First-principles data

CdZn3Se4 [P-43m] by MACE-MPA-0+D3(BJ) (machine-learned potential) → volume of the conventional unit cell 193.9 Å³, number of formula units Z 1